We ran r2SCAN+rVV10 on SrTe3S6 (Cmc21) and found that its effective mass of electrons along the crystallographic a axis is 0.36 m₀, its electron effective mass along the c axis is 0.47 m₀ and its effective electron mass in the b direction is 1.8 m₀.

When cubic MnHg3Se4 (P-43m) is calculated with N12, the average DOS within approximately ±0.2 eV of the Fermi level is 0.084 states/eV per atom, the spin polarization near E_F is 56.27 %, the largest atomic spin magnetic moment is 4.042 μ_B, the magnetocrystalline anisotropy energy (positive for an easy axis) is 0.000 meV per atom, the MAE density (easy axis if positive) is 0.000 MJ/m³ and the orbital moment m_orb of the most strongly magnetic element is 0.020 μ_B.